Calculations on monoclinic AsMnS4 in C2/m, No. 12 with r2SCAN+rVV10 yield a cell volume of 230.9 Å³ and a number of formula units Z of 2.
Calculations on ScAuSn5 in P4/mmm with PET-OMAD-S (machine-learned potential) yield a cell volume V (Z = 1) of 170.9 Å³ and a volume per atom of 24.41 Å³.
With DFT-PBEsol, we obtain for trigonal CdMgSe3Zn in P3m1, No. 156 a unit cell volume (Z = 1) of 153.3 Å³.
Calculations on cubic CdMo3 in Pm-3n, No. 223 with DFT-PBEsol yield a cell volume of 127.5 Å³ and a number of atoms in the cell of 8.
Calculations on K2NiF4-type O4SnSr2 in I4/mmm, No. 139 with HSEsol yield a unit cell volume (Z = 2) of 201.6 Å³.
Calculations on rhombohedral AsCuSnTe in R3m, No. 160 with r2SCAN+rVV10 yield a unit cell volume (hexagonal axes) of 321.2 Å³ and a number of atoms in the cell of 12.
Calculations on Ta2NbW3Mo6 in Immm with DFT-r2SCAN yield a cell volume V of 388.0 Å³ and a number of formula units Z of 2.
With DFT-PBEsol, we obtain for monoclinic Fr4S5Se in Cm, No. 8 a unit cell volume of 697.9 Å³ and a number of formula units Z of 2.
With DFT-PBE, we obtain for cubic CdIn4MgSe8 in F-43m, No. 216 a volume of the conventional unit cell of 1527 Å³ and a number of formula units Z of 4.
Calculations on Ti8Mn4BeOs3 in Pm-3m with DFT-PBE yield a volume of the unit cell (16 atoms) of 222.1 Å³.
Calculations on monoclinic S4SnZr in P2/m, No. 10 with rev-vdW-DF2 yield a unit-cell volume of 137.4 Å³ and a number of formula units Z of 1.
Calculations on monoclinic AlGaInS6Sc in Cm, No. 8 with SevenNet-0 (machine-learned potential) yield a cell volume V (Z = 2) of 412.9 Å³.
With DFT-r2SCAN, we obtain for Zr3Ti4Al13 in P4/mmm a volume of the conventional unit cell (Z = 1) of 334.4 Å³.
Calculations on InSn3 in I4/mmm with DFT-r2SCAN yield a cell volume V of 216.4 Å³ and a number of atoms in the cell of 8.
Calculations on marcasite-type FeSe2 with DFT-r2SCAN yield a cell volume of 98.70 Å³ and a number of atoms in the cell of 6.
Calculations on cubic Mn7O8 in Fm-3m, No. 225 with DFT-r2SCAN yield a cell volume V (Z = 4) of 666.6 Å³.
Calculations on orthorhombic AgCu2 in Cmcm, No. 63 with MACE-MPA-0 (machine-learned potential) yield a volume of the conventional unit cell (12 atoms) of 169.8 Å³ and a volume per atom of 14.15 Å³.
Calculations on orthorhombic BNiW in Pnma, No. 62 with DFT-r2SCAN yield a unit cell volume of 122.6 Å³ and a number of atoms in the cell of 12.
With DFT-r2SCAN, we obtain for hexagonal Ba3O3Sr in P6_3/mmc, No. 194 a cell volume of 336.8 Å³ and a number of atoms in the cell of 14.
Calculations on orthorhombic RhSc3Zn in Cmcm, No. 63 with DFT-r2SCAN yield a cell volume of 380.4 Å³ and a number of formula units Z of 4.
With DFT-r2SCAN, we obtain for Mg2Pb in Fm-3m a unit-cell volume of 319.1 Å³ and a number of formula units Z of 4.
Calculations on orthorhombic InScTe3 in Cmc2_1, No. 36 with DFT-HSE06 yield a unit cell volume (20 atoms) of 704.0 Å³.
With DFT-PBE, we obtain for tetragonal Ga5IrU in P4/mmm, No. 123 a unit cell volume (Z = 1) of 127.3 Å³.
With DFT (LDA), we obtain for orthorhombic ClITl2 in Amm2, No. 38 a cell volume of 256.5 Å³ and a number of formula units Z of 2.